Calculated properties

Crystal, Symmetry, System, Theory, Remark, Result
Sr4Hf1.857Ti1.143O10, I4/mmm, random alloy, r2SCAN, -, formation energy -3.49 eV/atom
monoclinic LaCuHgAu, "C2/m, monoclinic", 2/2 superlattice, PET-MAD-S 1.6 (machine-learned potential), -, volume 22.4 Å³/atom
TaPd3 contact on GaP(001), -, -, r2SCAN with HSE06 band edges, this method failed its lab check, electron barrier 1.14 eV; hole barrier 1.09 eV
orthorhombic Cu2PdSi, "Cmcm, orthorhombic", -, r2SCAN, -, volume 12.7 Å³/atom